Calculated properties

According to r2SCAN, IrSbTe (P2_13, #198) (calculated at 300 K) has a frequency below which heat is carried (50%) of 65 cm-1 and a frequency below which heat is carried (90%) of 129 cm-1.
According to r2SCAN, hexagonal Y2O2S (P-3m1) (at 600 K) has a frequency below which heat is carried (50%) of 78 cm-1 and a frequency below which heat is carried (90%) of 194 cm-1.
At the r2SCAN+rVV10 level, luzonite-type InGa3As4 (calculated at 600 K) shows a frequency below which heat is carried (50%) of 46 cm-1 and a frequency below which heat is carried (90%) of 119 cm-1.
According to r2SCAN+rVV10, Pd(SO4)2 (C2/m, #12) (calculated at 600 K) has a frequency below which heat is carried (90%) of 340 cm-1.
According to r2SCAN, antiperovskite Li3OBr (Pm-3m) (at 300 K) has a frequency below which heat is carried (50%) of 71 cm-1 and a frequency below which heat is carried (90%) of 337 cm-1.
At the r2SCAN+rVV10 level, Sr2CdAs2 (Cmc2_1, #36) (calculated at 600 K) shows a frequency below which heat is carried (50%) of 36 cm-1 and a frequency below which heat is carried (90%) of 110 cm-1.
According to r2SCAN, OsSbS (P21/c) (at 300 K) has a frequency below which heat is carried (50%) of 74 cm-1 and a frequency below which heat is carried (90%) of 135 cm-1.
According to r2SCAN+rVV10, V3MoS8 (Cm, #8) (calculated at 600 K) has a frequency below which heat is carried (50%) of 104 cm-1 and a frequency below which heat is carried (90%) of 207 cm-1.
At the r2SCAN level, LiSi2B (P4_2/nmc, #137) (calculated at 300 K) shows a frequency below which heat is carried (50%) of 119 cm-1 and a frequency below which heat is carried (90%) of 209 cm-1.
At the r2SCAN+rVV10 level, Sr3Si2P4 (C2/c) (at 300 K) shows a frequency below which heat is carried (50%) of 46 cm-1 and a frequency below which heat is carried (90%) of 115 cm-1.
According to r2SCAN+rVV10, Gd2SnI2 (P-3m1, #164) (calculated at 300 K) has a frequency below which heat is carried (50%) of 39 cm-1 and a frequency below which heat is carried (90%) of 99 cm-1.
According to r2SCAN, ZnPtIrO6 (P-31c, #163) (calculated at 300 K) has a frequency below which heat is carried (50%) of 68 cm-1 and a frequency below which heat is carried (90%) of 176 cm-1.
According to r2SCAN, BaZnTe2O7 (Ama2, #40) (calculated at 600 K) has a frequency below which heat is carried (50%) of 55 cm-1 and a frequency below which heat is carried (90%) of 301 cm-1.
According to r2SCAN+U, CuCr3(PO4)4 (Pm, #6) (calculated at 600 K) has a frequency below which heat is carried (50%) of 72 cm-1 and a frequency below which heat is carried (90%) of 155 cm-1.
At the r2SCAN level, SrRh2(P2O7)2 (P-1, #2) (calculated at 300 K) shows a frequency below which heat is carried (50%) of 58 cm-1 and a frequency below which heat is carried (90%) of 236 cm-1.
At the r2SCAN+U level, FeAsO4 (P-1, #2) (calculated at 300 K) shows a frequency below which heat is carried (50%) of 56 cm-1 and a frequency below which heat is carried (90%) of 156 cm-1.